Calculated properties

Task: estimate the r²SCAN result for monoclinic Sr2PtSi2 in C2/m, monoclinic.
Answer: distance to the convex hull 132 meV/atom, cohesive energy Ec 4.47 eV atom⁻¹, DOS at EF 0.48 per eV per atom, unrenormalized Sommerfeld coefficient γ0 5.60 mJ/(mol K²), ρ 5.81 g/cm³ and formation energy per atom including spin-orbit coupling -0.739 eV atom⁻¹

Q: What does r2SCAN+rVV10 give for orthorhombic Rb2TiP2 in Ibam, orthorhombic?
A: The vibrational entropy at 50 K is 34.0 J/(mol K), the vibrational entropy at 100 K is 80.5 J/(mol K), the vibrational entropy at 200 K is 146.0 J/(mol K), the vibrational entropy at 298 K is 190.5 J/(mol K), the vibrational entropy at 600 K is 274.5 J/(mol K) and the vibrational entropy at 1000 K is 337.0 J/(mol K).

Q: What does r²SCAN give for AgIn4 in I4/m?
A: The distance to the convex hull is 80 meV/atom, the cohesive energy Ec is 2.45 eV atom⁻¹, the DOS at EF is 0.42 per eV per atom, the unrenormalized Sommerfeld coefficient γ0 is 5.00 mJ/(mol K²) and the ρ is 7.90 g/cm³.

Task: estimate the GGA-PBEsol result for Ti3AlC in Pm-3m.
Answer: lowest zone-center optical phonon frequency (negative if imaginary) 228.0 cm⁻¹, mean linear expansion coefficient α at 300 K 6.107 10⁻⁶/K, Gruneisen gamma at 300 K 1.242, constant-pressure heat capacity at 300 K 103.80 J/(mol K) and entropy at 298.15 K 107.60 J/(mol K)

Task: estimate the PBEsol+DMFT result for Zr2Co2Ag in Immm (-0.75% biaxial strain in the (001) plane).
Answer: electronic specific heat coefficient Cel/T 12.880 mJ/(mol K²)

Task: estimate the r²SCAN result for BaB4O7 in Pmn21.
Answer: vibrational entropy at 50 K 6 J/(mol K), vibrational entropy at 100 K 25 J/(mol K), vibrational entropy at 200 K 73 J/(mol K), vibrational entropy at 298 K 125 J/(mol K), vibrational entropy at 600 K 266 J/(mol K) and vibrational entropy at 1000 K 400 J/(mol K)

Task: estimate the r²SCAN result for cubic Ni21Ga2B6 in Fm-3m, cubic.
Answer: distance to the convex hull 0.0 meV/atom, cohesive energy Ec 5.14 eV atom⁻¹, DOS at EF 0.53 per eV per atom, unrenormalized Sommerfeld coefficient γ0 36.0 mJ/(mol K²) and ρ 8.55 g/cm³

Q: What does PBEsol+DMFT give for Zr2TiSi2 in P4/mbm?
A: The electronic specific heat coefficient Cel/T is 14.545 mJ/(mol K²).

Q: What does PBEsol+DMFT give for the (100) surface of RhNi3 in I4/mmm (3.5 Å film)?
A: The electronic specific heat coefficient Cel/T is 86.92 mJ/(mol K²).

Task: estimate the PBEsol+DMFT result for the (110) surface of TaNi2Ga in Fm-3m (4.2 Å film).
Answer: electronic specific heat coefficient Cel/T 4.336 mJ/(mol K²)

Q: What does r²SCAN give for tetragonal LaCoRuSi2 in I-4m2, tetragonal?
A: The distance to the convex hull is 13 meV/atom, the cohesive energy Ec is 5.64 eV atom⁻¹, the DOS at EF is 0.56 per eV per atom, the unrenormalized Sommerfeld coefficient γ0 is 6.60 mJ/(mol K²) and the ρ is 6.94 g/cm³.

Task: estimate the r²SCAN result for orthorhombic Fe2ZrIn in Pmma, orthorhombic.
Answer: distance to the convex hull 75 meV/atom, cohesive energy Ec 4.51 eV atom⁻¹, DOS at EF 0.54 per eV per atom, unrenormalized Sommerfeld coefficient γ0 5.08 mJ/(mol K²) and ρ 7.74 g/cm³

Q: What does r²SCAN give for Pd3Sn with Pt substituted for 2 of the 15 Pd atoms and Bi for 2 of the 5 Sn atoms?
A: The excess volume relative to the pure elements is -13.26 %, the formation enthalpy is -0.4039 eV/atom and the reaction energy for formation from competing phases is 0.0066 eV/atom.

Task: estimate the PBEsol+DMFT result for CoNiCu3 in I4mm.
Answer: electronic specific heat coefficient Cel/T 50.05 mJ/(mol K²)

Task: estimate the r2SCAN+rVV10 result for amorphous arsenic-sulfur (16 at.% As and 84 at.% S) (remark: a learned potential made the glass).
Answer: vibrational contribution to the entropy at 300 K 4.01 k_B per atom and E_ZPE 41.1 meV/atom

Q: What does PBEsol+DMFT give for the (11-20) surface of Co4Pt2Cu in R-3m (5.2 Å film)?
A: The electronic specific heat coefficient Cel/T is 197.40 mJ/(mol K²).

Q: What does r2SCAN+rVV10 give for orthorhombic BaInP in Pnma, orthorhombic?
A: The isochoric heat capacity CV at T = 50 K is 32.1 J/(mol K), the isochoric heat capacity CV at T = 100 K is 54.6 J/(mol K), the isochoric heat capacity CV at T = 200 K is 68.1 J/(mol K), the isochoric heat capacity CV at T = 298 K is 71.7 J/(mol K), the isochoric heat capacity CV at T = 600 K is 74.1 J/(mol K) and the isochoric heat capacity CV at T = 1000 K is 74.4 J/(mol K).

Q: What does r2SCAN+rVV10, harmonic, at constant volume give for tetragonal Cd4ZnS5 in I-4, tetragonal?
A: The Cv (r2SCAN, harmonic, T = 298 K) is 230 J/(mol K).

Task: estimate the PBEsol+DMFT result for tetragonal Pd2CuGa in P4/mmm, tetragonal.
Answer: electronic specific heat coefficient Cel/T 1.816 mJ/(mol K²)

Task: estimate the r2SCAN+U result for rhombohedral ScCr2VO6 in R3, rhombohedral.
Answer: vibrational entropy at 50 K 3 J/(mol K), vibrational entropy at 100 K 21 J/(mol K), vibrational entropy at 200 K 84 J/(mol K), vibrational entropy at 298 K 148 J/(mol K), vibrational entropy at 600 K 295 J/(mol K) and vibrational entropy at 1000 K 416 J/(mol K)

Task: estimate the r²SCAN result for monoclinic NiCu2Zn in C2/m, monoclinic.
Answer: distance to the convex hull 45 meV/atom, cohesive energy Ec 3.56 eV atom⁻¹, DOS at EF 0.34 per eV per atom, unrenormalized Sommerfeld coefficient γ0 3.24 mJ/(mol K²) and ρ 9.02 g/cm³

Q: What does r²SCAN give for L12 NbRu3?
A: The distance to the convex hull is 46 meV/atom, the cohesive energy Ec is 6.48 eV atom⁻¹, the DOS at EF is 1.03 per eV per atom, the unrenormalized Sommerfeld coefficient γ0 is 9.68 mJ/(mol K²) and the ρ is 11.33 g/cm³.

Q: What does r2SCAN+rVV10 give for amorphous Sn80In20 oxide (remark: a learned potential made the glass)?
A: The vibrational contribution to the entropy at 300 K is 2.43 k_B per atom and the E_ZPE is 67.2 meV/atom.

Q: What does r2SCAN+rVV10 give for tetragonal CaLa2As2 in P4/mbm, tetragonal?
A: The distance to the convex hull is 11 meV/atom, the cohesive energy Ec is 4.82 eV atom⁻¹, the DOS at EF is 0.31 per eV per atom, the unrenormalized Sommerfeld coefficient γ0 is 3.60 mJ/(mol K²) and the ρ is 5.63 g/cm³.